First-principles data

With r²SCAN, we obtain for Ca8Mg (I4/mmm) an EFG tensor eigenvalue V_zz for Mg of -0.08 ×10²¹ V/m², a η_Q(Mg) of 0.00, a magnitude of e²qQ/h at the Mg site of 0.384 MHz and a max. NQR freq. (Mg) of 0.115 MHz.

Calculations on C4H4CdN10 (Pbcn) (300 K) with r2SCAN+rVV10 yield a size of cubic forces relative to harmonic forces in per cent for classical thermal motion of 11.

With vdW-DF2, we obtain for K2CdBr4 (C2/m) a Voigt–Reuss–Hill shear modulus of 7.74 GPa, a VRH Young's modulus of 20.14 GPa, a polycrystalline Poisson's ratio ν (Hill average) of 0.301, an aggregate compressional wave velocity V_P of 2.759 km/s, a v_t (polycrystal) of 1.471 km/s and an elastic Debye temperature θ_D of 151.2 K.

With r2SCAN+U, we obtain for Cu5Mg4Te3O18 (C2/c) a hull distance of 42 meV atom⁻¹, a D_calc of 5.40 g/cm³ and a formation energy with SOC of -1.570 eV atom⁻¹.